{"compound": "CaLa4Ga5", "space_group": "P4/mmm, tetragonal", "method": "r²SCAN", "remark": "metallic, and in good metals electrons carry most of the heat", "Pugh ratio (K/G)": 1.98, "longitudinal wave speed cL [km s⁻¹]": 3.83, "sound velocity vT (shear mode) [km s⁻¹]": 2.11, "Debye sound velocity vD [km s⁻¹]": 2.35, "Debye temperature TD [K]": 235, "minimum lattice thermal conductivity [W/m·K]": 0.51}